First-principles data

monoclinic PdGeTe<sub>4</sub> (#10)
functional: r2SCAN+rVV10
bare Drude plasma energy: 5.59 eV
lowest principal unscreened plasma frequency: 5.31 eV
lowest plasmon frequency: 17.84 eV
Q<sub>LSP</sub> (−ε′/ε″) at 633 nm: 1.4
solar absorptance of an opaque sample: 22 %
fraction of daylight transmitted by a 10-nm-thick film: 20 %

tetragonal Mg<sub>2</sub>Ir<sub>3</sub>PdSn<sub>4</sub> (#115)
functional: r²SCAN
bare Drude plasma energy: 3.69 eV
lowest principal unscreened plasma frequency: 3.21 eV
lowest plasmon frequency: 15.04 eV
Q<sub>LSP</sub> (−ε′/ε″) at 633 nm: 0.22
solar absorptance of an opaque sample: 40 %
fraction of daylight transmitted by a 10-nm-thick film: 24 %

tetragonal MgTi<sub>3</sub>Pd<sub>12</sub> (#123)
functional: r²SCAN
bare Drude plasma energy: 3.18 eV
lowest principal unscreened plasma frequency: 2.50 eV
lowest plasmon frequency: 8.85 eV
Q<sub>LSP</sub> (−ε′/ε″) at 633 nm: 0.15
solar absorptance of an opaque sample: 38 %
fraction of daylight transmitted by a 10-nm-thick film: 13 %

orthorhombic ordered SrPtGa<sub>0.5</sub>Al<sub>0.5</sub> (#72)
functional: r²SCAN
bare Drude plasma energy: 4.67 eV
lowest principal unscreened plasma frequency: 2.13 eV
lowest plasmon frequency: 11.90 eV
Q<sub>LSP</sub> (−ε′/ε″) at 633 nm: 0.16
solar absorptance of an opaque sample: 40 %
fraction of daylight transmitted by a 10-nm-thick film: 36 %

triclinic Ni<sub>2</sub>RhSe<sub>2</sub> (#2)
functional: r²SCAN
bare Drude plasma energy: 3.00 eV
lowest principal unscreened plasma frequency: 2.58 eV
lowest plasmon frequency: 20.68 eV
Q<sub>LSP</sub> (−ε′/ε″) at 633 nm: 0.32
solar absorptance of an opaque sample: 37 %
fraction of daylight transmitted by a 10-nm-thick film: 24 %

orthorhombic FeTi<sub>6</sub>N<sub>4</sub> (#63)
functional: r²SCAN
bare Drude plasma energy: 3.22 eV
lowest principal unscreened plasma frequency: 2.68 eV
lowest plasmon frequency: 12.19 eV
Q<sub>LSP</sub> (−ε′/ε″) at 633 nm: 0.06
solar absorptance of an opaque sample: 42 %
fraction of daylight transmitted by a 10-nm-thick film: 24 %

Rh2PdSn4 (R-3m)
functional: r²SCAN
bare Drude plasma energy: 5.76 eV
lowest principal unscreened plasma frequency: 3.92 eV
lowest plasmon frequency: 14.80 eV
Q<sub>LSP</sub> (−ε′/ε″) at 633 nm: 0.04
solar absorptance of an opaque sample: 39 %
fraction of daylight transmitted by a 10-nm-thick film: 30 %

rhombohedral BaMgAgAl (#160)
functional: r²SCAN
bare Drude plasma energy: 3.45 eV
lowest principal unscreened plasma frequency: 2.39 eV
lowest plasmon frequency: 8.76 eV
Q<sub>LSP</sub> (−ε′/ε″) at 633 nm: 0.65
solar absorptance of an opaque sample: 43 %
fraction of daylight transmitted by a 10-nm-thick film: 49 %

YAgP2 (P4/nmm)
functional: r²SCAN
bare Drude plasma energy: 4.94 eV
lowest principal unscreened plasma frequency: 1.03 eV
lowest plasmon frequency: 16.64 eV
solar absorptance of an opaque sample: 48 %
fraction of daylight transmitted by a 10-nm-thick film: 36 %
spectral extent of optical hyperbolicity: 1.06 eV

TiMo8 (I4/mmm)
functional: r²SCAN
bare Drude plasma energy: 6.58 eV
lowest principal unscreened plasma frequency: 6.38 eV
lowest plasmon frequency: 11.15 eV
Q<sub>LSP</sub> (−ε′/ε″) at 633 nm: 0.00
solar absorptance of an opaque sample: 34 %
fraction of daylight transmitted by a 10-nm-thick film: 14 %

trigonal SrCu<sub>2</sub>AgSb<sub>2</sub> (#164)
functional: r²SCAN
bare Drude plasma energy: 3.40 eV
lowest principal unscreened plasma frequency: 2.24 eV
lowest plasmon frequency: 13.01 eV
solar absorptance of an opaque sample: 55 %
fraction of daylight transmitted by a 10-nm-thick film: 35 %
spectral extent of optical hyperbolicity: 0.20 eV

monoclinic Mg<sub>8</sub>CuZn<sub>2</sub> (#12)
functional: r²SCAN
bare Drude plasma energy: 6.44 eV
lowest principal unscreened plasma frequency: 6.22 eV
lowest plasmon frequency: 11.39 eV
Q<sub>LSP</sub> (−ε′/ε″) at 633 nm: 1.4
solar absorptance of an opaque sample: 18 %
fraction of daylight transmitted by a 10-nm-thick film: 17 %

monoclinic Er<sub>4</sub>Ni<sub>2</sub>InGe<sub>4</sub> (#12)
functional: r²SCAN
bare Drude plasma energy: 2.56 eV
lowest principal unscreened plasma frequency: 2.13 eV
lowest plasmon frequency: 15.47 eV
solar absorptance of an opaque sample: 49 %
fraction of daylight transmitted by a 10-nm-thick film: 23 %
spectral extent of optical hyperbolicity: 0.00 eV

tetragonal Ti<sub>4</sub>Co<sub>4</sub>Ge<sub>7</sub> (#139)
functional: r²SCAN
bare Drude plasma energy: 2.18 eV
lowest principal unscreened plasma frequency: 1.74 eV
lowest plasmon frequency: 20.67 eV
solar absorptance of an opaque sample: 47 %
fraction of daylight transmitted by a 10-nm-thick film: 27 %
spectral extent of optical hyperbolicity: 0.00 eV

orthorhombic Ga<sub>5</sub>Sn (#65)
functional: r²SCAN
bare Drude plasma energy: 10.92 eV
lowest principal unscreened plasma frequency: 10.74 eV
lowest plasmon frequency: 13.55 eV
Q<sub>LSP</sub> (−ε′/ε″) at 633 nm: 1.9
solar absorptance of an opaque sample: 10 %
fraction of daylight transmitted by a 10-nm-thick film: 8 %

Cu2Ag5 (I4/mmm)
functional: r²SCAN
bare Drude plasma energy: 8.79 eV
lowest principal unscreened plasma frequency: 8.67 eV
Q<sub>LSP</sub> (−ε′/ε″) at 633 nm: 8.0
solar absorptance of an opaque sample: 13 %
fraction of daylight transmitted by a 10-nm-thick film: 56 %
spectral extent of optical hyperbolicity: 0.00 eV

CuPdTe4 (P2/m)
functional: r2SCAN+rVV10
bare Drude plasma energy: 4.60 eV
lowest principal unscreened plasma frequency: 2.95 eV
lowest plasmon frequency: 16.62 eV
Q<sub>LSP</sub> (−ε′/ε″) at 633 nm: 0.38
solar absorptance of an opaque sample: 39 %
fraction of daylight transmitted by a 10-nm-thick film: 30 %

tetragonal Pd<sub>9</sub>SnSb<sub>2</sub> (#123)
functional: r²SCAN
bare Drude plasma energy: 3.81 eV
lowest principal unscreened plasma frequency: 3.26 eV
lowest plasmon frequency: 13.88 eV
Q<sub>LSP</sub> (−ε′/ε″) at 633 nm: 0.23
solar absorptance of an opaque sample: 38 %
fraction of daylight transmitted by a 10-nm-thick film: 17 %

Sc2CuGa2 (P4/mbm)
functional: r²SCAN
bare Drude plasma energy: 3.56 eV
lowest principal unscreened plasma frequency: 3.42 eV
lowest plasmon frequency: 14.29 eV
Q<sub>LSP</sub> (−ε′/ε″) at 633 nm: 0.11
solar absorptance of an opaque sample: 43 %
fraction of daylight transmitted by a 10-nm-thick film: 27 %

hexagonal Sc<sub>3</sub>RhIn<sub>3</sub>Ge<sub>2</sub> (#189)
functional: r²SCAN
bare Drude plasma energy: 2.78 eV
lowest principal unscreened plasma frequency: 2.71 eV
lowest plasmon frequency: 14.24 eV
solar absorptance of an opaque sample: 50 %
fraction of daylight transmitted by a 10-nm-thick film: 20 %
spectral extent of optical hyperbolicity: 0.00 eV

orthorhombic Pt<sub>5</sub>Cu<sub>2</sub>In (#55)
functional: r²SCAN
bare Drude plasma energy: 4.16 eV
lowest principal unscreened plasma frequency: 3.92 eV
lowest plasmon frequency: 22.49 eV
Q<sub>LSP</sub> (−ε′/ε″) at 633 nm: 0.61
solar absorptance of an opaque sample: 30 %
fraction of daylight transmitted by a 10-nm-thick film: 21 %

orthorhombic CuAgZn<sub>3</sub> (#62)
functional: r²SCAN
bare Drude plasma energy: 8.36 eV
lowest principal unscreened plasma frequency: 8.02 eV
lowest plasmon frequency: 11.43 eV
Q<sub>LSP</sub> (−ε′/ε″) at 633 nm: 0.90
solar absorptance of an opaque sample: 22 %
fraction of daylight transmitted by a 10-nm-thick film: 20 %

trigonal CrTeSe (#156)
functional: r2SCAN+rVV10
bare Drude plasma energy: 3.95 eV
lowest principal unscreened plasma frequency: 2.60 eV
lowest plasmon frequency: 19.08 eV
solar absorptance of an opaque sample: 56 %
fraction of daylight transmitted by a 10-nm-thick film: 40 %
spectral extent of optical hyperbolicity: 0.00 eV

hexagonal ordered Zr<sub>2</sub>In<sub>0.5</sub>Ga<sub>0.5</sub>N (#187)
functional: r²SCAN
bare Drude plasma energy: 3.37 eV
lowest principal unscreened plasma frequency: 1.63 eV
lowest plasmon frequency: 14.68 eV
solar absorptance of an opaque sample: 45 %
fraction of daylight transmitted by a 10-nm-thick film: 19 %
spectral extent of optical hyperbolicity: 0.00 eV

tetragonal ScTiRh (#129)
functional: r²SCAN
bare Drude plasma energy: 3.11 eV
lowest principal unscreened plasma frequency: 2.25 eV
lowest plasmon frequency: 12.26 eV
Q<sub>LSP</sub> (−ε′/ε″) at 633 nm: 0.10
solar absorptance of an opaque sample: 42 %
fraction of daylight transmitted by a 10-nm-thick film: 23 %

orthorhombic SrIn<sub>3</sub>Sn (#63)
functional: r²SCAN
bare Drude plasma energy: 5.00 eV
lowest principal unscreened plasma frequency: 2.41 eV
lowest plasmon frequency: 11.03 eV
solar absorptance of an opaque sample: 36 %
fraction of daylight transmitted by a 10-nm-thick film: 15 %
spectral extent of optical hyperbolicity: 0.19 eV

orthorhombic manganese tetraboride (#71)
functional: r²SCAN
bare Drude plasma energy: 2.63 eV
lowest principal unscreened plasma frequency: 1.54 eV
solar absorptance of an opaque sample: 58 %
fraction of daylight transmitted by a 10-nm-thick film: 32 %
spectral extent of optical hyperbolicity: 0.01 eV
average interband dielectric loss factor ε″ over the 800–2500 nm band: 11